First-principles data

According to r²SCAN+rVV10, CaMg2BiAs in P3m1 has a specific isochoric heat capacity cv at T = 298 K of 0.315 J/(g K).
At the r²SCAN with HSE06 band edges level, a Vac_Zr center in MgZrIrIn in F-43m, cubic (in the growth that favours it most) (remark: further charges may be stable) shows a formation energy in the -4 charge state with the Fermi level at the valence band maximum of 1.12 eV.
According to r²SCAN+rVV10, Au2SCl2 in P-1, triclinic has an incompressibility of 31 GPa.
According to r²SCAN, Bi2Mo3O12 in P21/c, monoclinic has an energy separation between the two highest valence bands of 0.00 eV.
At the r²SCAN+U level, LaCo3Cr4O12 in Im-3 (at 300 K) shows a median mean free path of heat-carrying phonons of 90 nm, a median group velocity of heat-carrying phonons of 4.0 km/s and a median lifetime of the phonons responsible for heat conduction of 16 ps.
According to PET-MAD-S 1.6 (machine-learned potential), SrAu5 in F-43m has a lowest zone-center optical phonon frequency (negative if imaginary) of 38.25 1/cm.
At the r²SCAN level, LaPd3Se4 in Pm-3n, cubic shows a volume per atom of 22.2 Å³ per atom.
At the r²SCAN level, La3LuS4 in Cmmm, orthorhombic shows a heat of formation of -2.35 eV per atom.
According to r²SCAN, Er2FeGa8 in P4/mmm, tetragonal has a ρ of 8.14 g/cc, a ΔE vs. competing phases of 9 meV per atom and a N(EF) of 0.32 per eV per atom.
At the r²SCAN+rVV10 with HSE06 band edges level, a niobium arsenide (103) contact on magnesium germanide (111) (remark: this method failed a lab check: a barrier's change between two metals on one substrate) shows a barrier height ΦBn of 0.297 eV and a barrier height ΦBp of 0.124 eV.
According to r²SCAN, BaTiV2O8 in P-3m1, trigonal has a volume per atom of 15.6 Å³ per atom.
At the r²SCAN shifted to the HSE06 gap level, Cs3PaU2O9 in P-3m1, trigonal shows a long-wavelength index of refraction of 2.03, an ion-clamped dielectric constant of 4.11, an index of refraction at 589 nm of 2.07, a static electronic birefringence of 0.000, a Δn(589 nm) of 0.000 and an Abbe coefficient of 36.